EuPd2Zn2Al (No. 191) / PBE+U (remark: another spin order may be lower) / magnetic moment 2.38 μB per formula unit
Ag5Pb2O6 (No. 5) / DFT-r2SCAN / magnetic moment 0.00 μB per formula unit
Cu5Sn (No. 216) / DFT-r2SCAN / magnetic moment 0.00 μB per formula unit
RhPt7Cu4 (No. 164) / DFT-r2SCAN / magnetic moment 1.11 μB per formula unit
Ge5OSe4 (No. 14) / r²SCAN+rVV10 / magnetic moment 0.00 μB per formula unit
GaGe2 (No. 164) / DFT-r2SCAN / magnetic moment 0.00 μB per formula unit
CaY2Po4 (No. 13) / r²SCAN+rVV10 / magnetic moment 0.00 μB per formula unit
MgNi2P (No. 62) / DFT-PBE / magnetic moment 0.00 μB per formula unit